Calculated properties

r2SCAN+rVV10 gives Y8Ru4N3 (P4/mmm) an E_hull (compound itself excluded from the hull) of 27 meV/atom.
r2SCAN meta-GGA predicts that rubidium silver iridium fluoride (Rb2AgIrF6) (#225) has an E_hull (compound itself excluded from the hull) of 47 meV/atom.
r2SCAN+rVV10 gives Li2Si6O13 (Cc) an E_hull (compound itself excluded from the hull) of 31 meV/atom.
r2SCAN meta-GGA predicts that Sr3Ca4Al7 (R-3m) has an E_hull (compound itself excluded from the hull) of 36 meV/atom.
r2SCAN+rVV10 predicts that rubidium arsenide (Rb3As7) (#2) has an E_hull (compound itself excluded from the hull) of 10 meV/atom.
r2SCAN meta-GGA gives LiBaSrAu intermetallic (#59) an E_hull (compound itself excluded from the hull) of 19 meV/atom and an electronic density of states at the Fermi level N(E_F) of 0.62 per eV per atom.
r2SCAN+U gives MgNiO(OH)F (P3m1) an E_hull (compound itself excluded from the hull) of 30 meV/atom.
r2SCAN meta-GGA predicts that β-silver bismuth diselenide has an E_hull (compound itself excluded from the hull) of -2 meV/atom.
r2SCAN meta-GGA predicts that titanium nickel phosphide (TiNiP) (#62) has an E_hull (compound itself excluded from the hull) of -111 meV/atom and an electronic density of states at the Fermi level N(E_F) of 0.62 per eV per atom.
r2SCAN meta-GGA gives MnCoSi (P-62m) an E_hull (compound itself excluded from the hull) of 24 meV/atom and an electronic density of states at the Fermi level N(E_F) of 0.48 per eV per atom.
r2SCAN meta-GGA gives lanthanum niobium oxide (LaNb3O6) (#155) an E_hull (compound itself excluded from the hull) of -48 meV/atom.
r2SCAN meta-GGA predicts that lithium gallium tin fluoride (LiGaSnF6) (#7) has an E_hull (compound itself excluded from the hull) of 46 meV/atom.
r2SCAN+U gives LaCoO3 (lanthanum cobaltate) (#2) an E_hull (compound itself excluded from the hull) of -30 meV/atom.
r2SCAN+U gives MnCrO4 (manganese(II) chromate) (#14) an E_hull (compound itself excluded from the hull) of 15 meV/atom.
r2SCAN+rVV10 predicts that Na2DyCl5 (P21/c) has an E_hull (compound itself excluded from the hull) of 28 meV/atom.
r2SCAN meta-GGA predicts that KPt2P (P4/nmm) has an E_hull (compound itself excluded from the hull) of -48 meV/atom.
r2SCAN+rVV10 gives Hg3I2In2Se5 (#1) an E_hull (compound itself excluded from the hull) of 24 meV/atom.
r2SCAN meta-GGA gives Mn2FeNi intermetallic (#99) an E_hull (compound itself excluded from the hull) of 58 meV/atom and an electronic density of states at the Fermi level N(E_F) of 0.40 per eV per atom.
r2SCAN meta-GGA gives B2KO6Rb2Sc (#164) an E_hull (compound itself excluded from the hull) of 6 meV/atom.
r2SCAN+rVV10 predicts that Rb2PdC2 (Pbcn) has an E_hull (compound itself excluded from the hull) of 13 meV/atom.
r2SCAN+rVV10 gives Nb2NSe2 (R-3m) an E_hull (compound itself excluded from the hull) of 90 meV/atom and an electronic density of states at the Fermi level N(E_F) of 0.43 per eV per atom.
r2SCAN meta-GGA predicts that lithium iron oxide (Li4Fe6O11) (#5) has an E_hull (compound itself excluded from the hull) of 46 meV/atom.
r2SCAN meta-GGA gives TbTl9 intermetallic (#65) an E_hull (compound itself excluded from the hull) of 39 meV/atom and an electronic density of states at the Fermi level N(E_F) of 0.47 per eV per atom.
r2SCAN meta-GGA gives BrC3Ta3Ti2 (#164) an E_hull (compound itself excluded from the hull) of 38 meV/atom, an energy of cohesion of 7.28 eV atom⁻¹ and an electronic density of states at the Fermi level N(E_F) of 0.29 per eV per atom.